DFT results

When Ag3Sc2Ge3 (P4/mmm, no. 123) is calculated with r2SCAN meta-GGA, the total magnetic moment is 0.00 μB/formula unit.
We ran r2SCAN meta-GGA on RbLi6IrO6 (R-3m) (remark: the magnetic order is undecided) and found that its total magnetic moment is 2.00 μB/formula unit.
When RaTlO3 (I4/mcm, no. 140) is calculated with r2SCAN meta-GGA, the total magnetic moment is 0.00 μB/formula unit.
When Ra2GaNbO6 (Fm-3m) is calculated with r2SCAN meta-GGA, the total magnetic moment is 0.00 μB/formula unit.
We ran r2SCAN meta-GGA on AlCr2Si3 (P4mm, no. 99) (remark: the magnetic order is undecided) and found that its total magnetic moment is 0.99 μB/formula unit.
When Pu3O8 (Cmc21, no. 36) is calculated with r²SCAN+U, the total magnetic moment is 0.00 μB/formula unit.
When AlZrSc2 (I4/mmm, no. 139) is calculated with r2SCAN meta-GGA, the total magnetic moment is 0.00 μB/formula unit.
We ran r²SCAN+rVV10 on Ca3C3Te (P-6m2, no. 187) and found that its total magnetic moment is 0.00 μB/formula unit.